{"compound": "TiAl (101)/AlF3 (01−12)", "method": "r²SCAN+rVV10 with HSE06 band edges", "φ_Bn [eV]": 2.36}
{"compound": "Al3InSb2As2", "space_group": "Amm2, no. 38", "method": "DFT-PBEsol", "bulk modulus B_0 [GPa]": 58}
{"compound": "NbTiC", "space_group": "R3m, no. 160", "system": "(11-20) face, thickness t = 6.2 Å", "method": "SevenNet-l3i5 (machine-learned potential)", "E_surf [J/m^2]": 2.48}
{"compound": "V2Bi24O41", "space_group": "P222, no. 16", "system": "selenium at the vanadium position", "method": "r²SCAN, against HSE06's band edges", "E_C − E_D [eV]": 1.37, "acceptor charge transition level referenced to the VBM [eV]": 1.43, "energy separation between the deepest defect level and the nearest band edge [eV]": 1.37}
{"compound": "YMn0.5V0.5O3", "space_group": "Pnma, no. 62", "system": "chemically disordered alloy", "method": "r²SCAN+U", "enthalpy of mixing [meV atom⁻¹]": 4.5, "alloy interaction parameter [eV per shared site]": 0.090, "spin magnetisation per atom [μ_B/atom]": 0.60, "volumetric mass density [g/cm³]": 5.56, "(V − V_Vegard)/V_Vegard [%]": 0.1}
{"compound": "Y5RuAg4", "space_group": "P4/mmm", "method": "DFT-r2SCAN", "ε_2^inter(3 eV)": 6.8, "ε_2^inter(5 eV)": 7.0}
{"compound": "SnCd2Pb2Se5", "space_group": "C2/m, no. 12", "method": "MACE-MPA-0 (machine-learned potential)", "mean atomic volume [Å3/atom]": 26.9}
{"compound": "BaNiGa", "space_group": "P213", "method": "DFT-r2SCAN", "reflectivity (450 nm) [%]": 46, "reflectivity (550 nm) [%]": 52, "reflectivity (633 nm) [%]": 54, "reflectivity (650 nm) [%]": 54}
{"compound": "RuTiSr4O8", "space_group": "Cmmm, no. 65", "method": "DFT-r2SCAN", "r.m.s. amplitude of vibration of ruthenium parallel to the a axis at 298 K [Å]": 0.049, "b-axis RMS displacement of Ru at 298 K [Å]": 0.061, "r.m.s. amplitude of thermal vibration of Ru along the c-axis at T = 298 K [Å]": 0.049, "r.m.s. amplitude of vibration of oxygen parallel to the a axis at 298 K [Å]": 0.094, "b-axis RMS displacement of O at 298 K [Å]": 0.088, "r.m.s. amplitude of thermal vibration of O along the c-axis at T = 298 K [Å]": 0.094}
{"compound": "NiAlP", "system": "(110) film, about 12 Å thick (on the ordered crystal's own axes), with Ga for the outermost Al", "method": "SOGGA", "calculated band gap [eV]": 0.00}
{"compound": "SnIn4AgS8", "space_group": "R3m, no. 160", "method": "DFT-r2SCAN", "ρλ figure of merit along the worst transport axis [×10⁻¹⁶ Ω m²]": 72.0}
{"compound": "PbThK2SeS3", "space_group": "Pm, no. 6", "method": "DFT-PBEsol", "wavenumber of the lowest-lying optical phonon at the Brillouin zone centre (negative if imaginary) [1/cm]": 45.89, "⟨ε_∞⟩": 5.802, "direction-averaged n(0)": 2.409}
{"compound": "CoLaBaO4", "space_group": "Cm, no. 8", "method": "r²SCAN+U", "d(log moment)/d(log volume)": 0.74, "bulk modulus B [GPa]": 130}
{"compound": "amorphous Te49As27S18Si6", "method": "r²SCAN with HSE06's shift", "remark": "a learned potential made the glass; this method failed a lab check: Tauc gap, between like materials", "calculated Tauc gap [eV]": 0.850}
{"compound": "ZnTi3C2 MAX phase", "method": "DFT-r2SCAN", "bulk modulus B_0 [GPa]": 155}
{"compound": "Ti2Ge", "space_group": "P63/mmc", "method": "PET-OMat-S (machine-learned potential)", "wavenumber of the lowest-lying optical phonon at the Brillouin zone centre (negative if imaginary) [1/cm]": 128.3}
{"compound": "wurtzite AlN", "system": "sulfur–sulfur complex (S_N–S_N)", "method": "DFT-HSE06", "net magnetic moment of the defect with charge +2 [μ_B]": 0, "net magnetic moment of the defect with charge +1 [μ_B]": 1, "net magnetic moment of the defect with charge 0 [μ_B]": 0, "net magnetic moment of the defect with charge -1 [μ_B]": 1}
{"compound": "amorphous Sb31As26Se32Te11", "method": "r²SCAN+rVV10", "remark": "a learned potential made the glass; this method failed its lab check; its conductivities tend to be low", "Allen-Feldman thermal conductivity at 600 K [W/(m·K)]": 0.156}
{"compound": "Sc2Se", "space_group": "Pnma", "system": "(100) surface, 10.8 Å film", "method": "DFT-r2SCAN", "DOS near E_F (about ±0.2 eV) [states/eV per atom]": 0.939}
{"compound": "ZrAg2I8", "space_group": "C2/m, no. 12", "method": "r²SCAN+rVV10", "average QTAIM atomic volume of Ag [Å³]": 21.8, "average QTAIM atomic volume of Zr [Å³]": 14.4, "average QTAIM atomic volume of I [Å³]": 45.9}
{"compound": "C12H14N10O", "space_group": "P-1, no. 2", "method": "r²SCAN+rVV10", "closest H–O contact distance [Å]": 0.97, "closest H–N contact distance [Å]": 1.01, "closest C–H contact distance [Å]": 1.08, "closest C–N contact distance [Å]": 1.33, "shortest C–C distance [Å]": 1.39}
{"compound": "CdCu2SiTe4", "space_group": "Aem2, no. 39", "method": "B3PW91", "onset of the high-absorption region (α ≥ 10/μm) [eV]": 2.302, "optical reflectivity at a wavelength of 589 nm [%]": 31.38, "RI at 589 nm": 3.494, "optical extinction coefficient at a wavelength of 589 nm": 0.410, "RI at 193 nm": 2.291, "optical extinction coefficient at a wavelength of 193 nm": 2.332}
{"compound": "Sn3PtCa4", "space_group": "Pmm2, no. 25", "method": "DFT-r2SCAN", "absorption cross section per unit volume of a small sphere in water from 400 to 700 nm [μm²/μm³]": 17, "absorption cross section per unit volume of a small sphere in water from 700 to 1350 nm [μm²/μm³]": 7.7}
{"compound": "PdSe2", "space_group": "Pbcn, no. 60", "method": "DFT-r2SCAN", "ρλ figure of merit along the worst transport axis [×10⁻¹⁶ Ω m²]": 26.1}